r2SCAN meta-GGA run on NaRhS2 (P-3m1) finished: cell volume V = 71.12 Å³, number of atoms in the cell = 4
r2SCAN meta-GGA run on K3AsSe3 (P2_13) finished: volume of the conventional unit cell = 928.2 Å³, number of formula units Z = 4
DFT (PBEsol) run on YLu3O3S3 (Pm) finished: volume of the unit cell = 178.1 Å³, number of formula units Z = 1
DFT (PBEsol) run on monoclinic Cu2GeS3 finished: volume of the conventional unit cell = 430.1 Å³, number of atoms in the cell = 24
DFT (PBE) run on Fe3Ge (Fm-3m) finished: volume of the unit cell (Z = 4) = 187.0 Å³, volume per atom = 11.69 Å³
DFT-LDA run on GeSc2SeTe3 (Imm2) finished: cell volume V = 359.6 Å³, number of formula units Z = 2, volume per atom = 25.69 Å³
DFT (PBEsol) run on Pt5In2Ga (Pbam) finished: cell volume V (Z = 2) = 255.9 Å³, volume per atom = 15.99 Å³
PET-OMAD-S (machine-learned potential) run on Hf3GeO8 (I-42m) finished: volume of the unit cell = 255.4 Å³, number of atoms in the cell = 24
PBEsol+D3 run on wurtzite AlSb (P63mc) finished: volume of the conventional unit cell = 114.8 Å³, number of atoms in the cell = 4
r²SCAN+rVV10 run on SrGa2Te2Se2 (Cccm) finished: cell volume = 838.6 Å³, number of formula units Z = 4
DFT-LDA run on LiZrIrSn (F-43m) finished: unit cell volume (Z = 4) = 259.4 Å³, volume per atom = 16.21 Å³
r2SCAN meta-GGA run on Pt2Ni3Al5 (P2/m) finished: cell volume = 128.1 Å³, number of atoms in the cell = 10, volume per atom = 12.81 Å³
MS2 run on Ni2Si3 (P6_3/mmc) finished: unit cell volume = 127.5 Å³, number of atoms in the cell = 10
r2SCAN meta-GGA run on Nb(BF4)F4 (P-42_1m) finished: unit-cell volume (Z = 2) = 297.4 Å³
rMS-RPBEl run on Ba2As (I4/mmm) finished: volume of the unit cell = 469.8 Å³, number of atoms in the cell = 12
vdW-DF3-opt2 run on spinel HgIn2S4 finished: cell volume V = 1315 Å³, number of atoms in the cell = 56
r2SCAN meta-GGA run on BaLa2CoS5 (I4/mcm) finished: volume of the conventional unit cell (Z = 4) = 867.2 Å³
r2SCAN meta-GGA run on Fe2CoAl8 (C2/m) finished: unit cell volume = 314.4 Å³, number of formula units Z = 2, volume per atom = 14.29 Å³
r2SCAN meta-GGA run on Nb3Co6Si2 (Im-3m) finished: unit-cell volume (Z = 4) = 545.2 Å³, volume per atom = 12.39 Å³
PET-OMAD-S (machine-learned potential) run on Li6ZnO4 (P4_2/nmc) finished: cell volume = 195.0 Å³, number of atoms in the cell = 22, volume per atom = 8.864 Å³
r2SCAN meta-GGA run on Li2PdPtBe4 (P4/mmm) finished: unit cell volume = 85.20 Å³, number of atoms in the cell = 8, volume per atom = 10.65 Å³
r²SCAN+SOC run on HfTiSi (Fmmm) finished: unit-cell volume = 408.0 Å³, number of formula units Z = 8
EAM (force field) run on Fe3Co3Pt2Ni2 (P4mm) (remark: doubtful: it relaxed to a cell whose proportions differ from the given one's by over 8%) finished: unit cell volume (10 atoms) = 116.4 Å³
HSE06 hybrid DFT run on Ba2SrF6 (Immm) finished: unit cell volume = 336.6 Å³, number of formula units Z = 2